Computed values

- rock-salt cadmium selenide: PBEsol unit-cell volume 177.6 Å³, number of formula units Z 4, volume per atom 22.19 Å³
- SrCaCoMoO₆ (space group I4̄): PBEsol unit-cell volume (20 atoms) 231.6 Å³
- Nb₂Pt (space group P4/nmm): MS-PBEl unit-cell volume (6 atoms) 101.9 Å³
- ordered In₀.₆Al₀.₄Sb (space group I4̄m2): AM05 unit-cell volume (20 atoms) 655.6 Å³
- GeHf₃C₃Sn (space group Pmm2): r2SCAN+rVV10 unit-cell volume (8 atoms) 145.7 Å³, volume per atom 18.21 Å³
- Fe7Pt8Ni (space group Cmmm): PBEsol unit-cell volume 426.6 Å³, number of formula units Z 2
- Tl4Sb3PS4 (space group Cm): PBEsol unit-cell volume (24 atoms) 650.7 Å³
- Hg₃Te₂Cl₂ (space group I2₁3): r2SCAN+rVV10 unit-cell volume (28 atoms) 807.5 Å³
- CeMnSi (space group P4/nmm): HSEsol unit-cell volume (6 atoms) 105.9 Å³
- Ti3TaSn2 (space group P-3m1): optPBE-vdW unit-cell volume 110.9 Å³, number of formula units Z 1
- AcIr (space group Cmcm): PBE unit-cell volume 213.0 Å³, number of atoms in the cell 8, volume per atom 26.62 Å³
- Ti6CN5 (space group R32): r2SCAN+rVV10 unit-cell volume (hexagonal axes, Z = 3) 354.7 Å³
- Al23Ge6RuO48 (space group Pm): r²SCAN unit-cell volume (Z = 1) 780.0 Å³, volume per atom 10.00 Å³
- zinc-blende mercury selenide: PBEsol unit-cell volume (Z = 4) 232.0 Å³
- Sc₂ZrCuO (space group P4/mmm): r²SCAN unit-cell volume 81.50 Å³, number of atoms in the cell 5, volume per atom 16.30 Å³
- ZrPtGa₂ (space group Cmcm): MACE-MPA-0 (machine-learned potential) unit-cell volume (16 atoms) 273.6 Å³
- Ca₂Si₃O₈ (space group C2/m): PBEsol unit-cell volume 270.7 Å³, number of formula units Z 2
- As₅P₃ (space group P3m1): r2SCAN+D3(BJ) unit-cell volume (8 atoms) 186.4 Å³, volume per atom 23.30 Å³
- SrPbHf₂O₆ (space group P4/mmm): PBEsol unit-cell volume 139.8 Å³, number of formula units Z 1, volume per atom 13.98 Å³
- Cu₆SnWSe₈ (space group F4̄3m): r2SCAN+SOC unit-cell volume 1440 Å³, number of atoms in the cell 64
- TaMo₅ (space group Cmmm): HSE06 unit-cell volume (12 atoms) 189.4 Å³, volume per atom 15.78 Å³
- C₂H₄S₂ (space group Pna2₁): r2SCAN+D4 unit-cell volume 444.7 Å³, number of formula units Z 4
- rock-salt cesium chloride: PBE unit-cell volume (Z = 4) 353.9 Å³
- Ta₃Nb₂WC₆ (space group P6̄2m): r²SCAN unit-cell volume (Z = 1) 136.4 Å³